DFT results

Q: What does r2SCAN give for the (001) face of La2MgIn8 (P4/mmm, tetragonal) (outermost layer half a layer of Mg, subsurface 2 In)?
A: The mean of the two principal surface stresses (tension positive) is 1.6 N/m.

Q: What does r2SCAN give for the (111) face of β-brass (CuZn) (Pm-3m, cubic) (outermost layer half a layer of Zn, subsurface Cu)?
A: The mean of the two principal surface stresses (tension positive) is 1.3 N/m.

Q: What does r2SCAN+rVV10 give for the (001) face of Ba2SiS4 (Pnma, orthorhombic) (outermost layer Ba, subsurface 2 S, BaS2, Si, Si and BaS)?
A: The mean of the two principal surface stresses (tension positive) is 0.3 N/m.

Q: What does r2SCAN give for the (11-21) surface of beta-V2N (P-31m) (ending in half a plane of N over 3 V)?
A: The mean of the two principal surface stresses (tension positive) is 1.2 N/m.

Q: What does r2SCAN give for the (0001) surface of InSiO3 (P-31m) (ending in In over 3 O)?
A: The mean of the two principal surface stresses (tension positive) is -0.3 N/m.

Q: What does r2SCAN give for the (11-20) surface of HfRu3Ga2 (P-3m1) (ending in HfRu3Ga2 over HfRu3Ga2)?
A: The mean of the two principal surface stresses (tension positive) is 3.5 N/m.

Task: estimate the r2SCAN result for the (0001) face of LaPd2Ga3 (P6/mmm, hexagonal) (outermost layer half a layer of Ga, subsurface LaPd2).
Answer: mean of the two principal surface stresses (tension positive) 1.0 N/m

Task: estimate the r2SCAN result for the (101) face of TbRh2B2C (I4/mmm, tetragonal) (outermost layer half a layer of Tb, subsurface Rh).
Answer: mean of the two principal surface stresses (tension positive) 1.7 N/m

Task: estimate the r2SCAN+rVV10 result for the (100) face of KLi2(OH)3 (P21/m, monoclinic) (outermost layer H, subsurface O).
Answer: mean of the two principal surface stresses (tension positive) 0.3 N/m

Task: estimate the r2SCAN+U result for the (010) surface of MnAlTeO6 (C2/c) (ending in Al over 2 O and TeO2).
Answer: mean of the two principal surface stresses (tension positive) -0.5 N/m

Q: What does r2SCAN give for the (0001) face of Y2Rh3Pt (R-3m, rhombohedral) (outermost layer half a layer of Pt, subsurface Y)?
A: The mean of the two principal surface stresses (tension positive) is 2.7 N/m.

Q: What does r2SCAN give for the (100) face of CoIr4 (I4/m, tetragonal) (outermost layer half a layer of Co, subsurface Ir)?
A: The mean of the two principal surface stresses (tension positive) is 2.7 N/m.